formula	system	expt.	method	remark	result
W5Si3 contact on Si(111), with Ca segregation	-	-	r2SCAN with HSE06 band edges	this method failed its lab check	electron barrier 0.33 eV; hole barrier 0.79 eV
NbO on InGaAs2(110)	-	-	r2SCAN with HSE06 band edges	this method failed its lab check	electron barrier -0.28 eV; hole barrier 0.80 eV
tetragonal Ta2Ni(110)/zircon-type ZrSiO4(110) Schottky contact	-	-	r2SCAN+rVV10 with HSE06 band edges	this method failed a lab check: a barrier's change between two metals on one substrate	electron barrier 1.51 eV; hole barrier 4.98 eV
ZrBi on 4H-SiC(000-1)	-	-	r2SCAN with HSE06 band edges	this method failed its lab check	electron barrier 1.51 eV; hole barrier 1.62 eV
amorphous In0.5Ta0.5O1.71N0.19 on 4H-SiC	-	-	r2SCAN with hybrid band edges	a learned potential made the glass; this method failed a lab check: barrier for electrons	electron barrier -0.691 eV
orthorhombic perovskite-structured CaSnO3(001) covered by Ni(001)	-	-	r2SCAN+rVV10 with HSE06 band edges	-	electron barrier 0.85 eV
Ir contact on α-Ga2O3(0001)	-	Ir on Ga2O3 (β): Schottky barrier for electrons 1.29 eV (n-type, e-beam evaporated contact, ideality factor 1.45, I-V)	r2SCAN with HSE06 band edges	this method failed its lab check	electron barrier 1.04 eV; hole barrier 3.59 eV
hexagonal Ta2GaC(0001)/trigonal CaI2(0001) Schottky contact	-	-	r2SCAN+rVV10 with HSE06 band edges	this method failed a lab check: a barrier's change between two metals on one substrate	electron barrier 1.25 eV; hole barrier 3.03 eV
TiN(001)/InP(001) interface with Ge substituted for In	areal density 1.43 × 10¹⁴ cm⁻²	-	DFT-HSE06	a nearly equal site gives another shift; the Fermi level reaches a band edge; an idealized interface; the same calculation in r2SCAN failed its lab check on Si and Ge	electron barrier 0.09 eV; hole barrier 1.26 eV
ZrO2(001) (tetragonal zirconia type) covered by Cd(0001)	-	-	r2SCAN+rVV10 with HSE06 band edges	-	electron barrier 0.743 eV
Ru2Si contact on Si(111), with F segregation	-	-	r2SCAN with HSE06 band edges	this method failed its lab check	electron barrier 0.60 eV; hole barrier 0.52 eV
Sm contact on GaN(0001)	-	-	r2SCAN with HSE06 band edges	this method failed its lab check; 4f levels left out	electron barrier 1.20 eV; hole barrier 1.95 eV
PtSi contact on 4H-SiC(000-1)	-	-	r2SCAN with HSE06 band edges	this method failed its lab check	electron barrier 1.51 eV; hole barrier 1.62 eV
P63/mmc Ta2AlC(0001) on F-43m CdS(111)A	-	-	r2SCAN+rVV10 with HSE06 band edges	this method failed a lab check: a barrier's change between two metals on one substrate	electron barrier 0.131 eV; hole barrier 1.98 eV
tetragonal Ta4N5(001)/cubic CaO(100) Schottky contact	-	-	r2SCAN+rVV10 with HSE06 band edges	this method failed a lab check: a barrier's change between two metals on one substrate	electron barrier 1.20 eV; hole barrier 4.11 eV
Pd2Ge contact on Ga2AsSb(001)	-	-	r2SCAN with HSE06 band edges	this method failed a lab check: a barrier's change between two contacts on one III–V crystal; this method failed a lab check: a barrier's change between two nitrides or other such compounds on Si or Ge	electron barrier 0.24 eV; hole barrier 0.17 eV